First-principles data

Task: estimate the r²SCAN result for KCoTaS3 (P2_1/m).
Answer: site moments (Co) 1.47 μB and site moments (Ta) -0.19 μB

Q: What does r2SCAN+U+rVV10 give for Na2TlTiCl6 (P1)?
A: The site moments (Ti) is 0.84 μB.